Calculated properties

compound & symmetry & method & result \\
\hline
lanthanum silver sulfide (La5AgS8) & No. 82 & optB88-vdW & unit cell volume 670.4 Å³; number of atoms in the cell 28; volume per atom 23.94 Å³ \\
TaHfMo2P4 & Pmm2 & DFT-HSE06 & unit cell volume (Z = 1) 122.8 Å³ \\
LaRh6In5 & Cmmm & DFT-r2SCAN & unit cell volume (24 atoms) 419.3 Å³; volume per atom 17.47 Å³ \\
intermetallic ZrAu2Al & No. 225 & DFT-r2SCAN & unit cell volume 288.6 Å³; number of atoms in the cell 16 \\
CdCa2BaSi2O8 & No. 164 & DFT-r2SCAN & unit cell volume 190.5 Å³; number of formula units Z 1 \\
scandium rhodium oxide (Sc3RhO) & No. 63 & DFT-r2SCAN & unit cell volume (Z = 4) 321.4 Å³ \\
intermetallic MgAu4Sn & No. 216 & MACE-MPA-0 (machine-learned potential) & unit cell volume 496.7 Å³; number of atoms in the cell 24 \\
sodium yttrium sulfide (NaYS2) & No. 166 & DFT (LDA) & unit cell volume (hexagonal axes) 254.5 Å³; number of atoms in the cell 12 \\
Mg3ZnO4 & R-3m & r2SCAN+D4 & unit cell volume (hexagonal axes, 24 atoms) 223.8 Å³ \\
WMoN4 & Pmmn & DFT-r2SCAN & unit cell volume (12 atoms) 113.8 Å³; volume per atom 9.480 Å³ \\
Ga3InSb3As & No. 25 & SOGGA & unit cell volume 224.5 Å³; number of atoms in the cell 8 \\
intermetallic Cs2K3CuBi2 & No. 160 & PET-OMat-S (machine-learned potential) & unit cell volume (hexagonal axes) 1016 Å³; number of atoms in the cell 24 \\
NpSe2Cl2 & No. 12 & r2SCAN+rVV10 & unit cell volume (Z = 4) 558.8 Å³ \\
potassium lithium chromium oxide (KLiCrO4) & No. 173 & DFT-PBE & unit cell volume 228.9 Å³; number of atoms in the cell 14 \\
thallium bismuth sulfide (TlBiS2) & No. 166 & rev-vdW-DF2 & unit cell volume (hexagonal axes) 331.2 Å³; number of formula units Z 3; volume per atom 27.60 Å³ \\
intermetallic ErTl3 & No. 221 & MACE-MPA-0 (machine-learned potential) & unit cell volume (4 atoms) 107.8 Å³ \\
lithium silver chloride (Li4AgCl5) & No. 139 & r2SCAN+rVV10 & unit cell volume (20 atoms) 356.6 Å³ \\
Si5C3Sn2 & No. 44 & OFR2 & unit cell volume (20 atoms) 316.0 Å³ \\
lead tin oxide (PbSnO3) & No. 38 & DFT-PBEsol & unit cell volume 137.1 Å³; number of formula units Z 2; volume per atom 13.71 Å³ \\
titanium cadmium nitride (Ti2CdN) & No. 63 & DFT-r2SCAN & unit cell volume 225.5 Å³; number of atoms in the cell 16 \\
intermetallic SrAuBi & No. 186 & PET-OMat-S (machine-learned potential) & unit cell volume 181.0 Å³; number of atoms in the cell 6; volume per atom 30.17 Å³ \\
Ca7Pm5Tl2Sn2N4 & P2/m & r2SCAN+rVV10 & unit cell volume (20 atoms) 474.0 Å³; volume per atom 23.70 Å³ \\
Ga2AlP2As & No. 119 & DFT-PBE & unit cell volume 262.8 Å³; number of atoms in the cell 12; volume per atom 21.90 Å³ \\
Tb2Rh3Si5 & C2/c & DFT-r2SCAN & unit cell volume 651.2 Å³; number of formula units Z 4 \\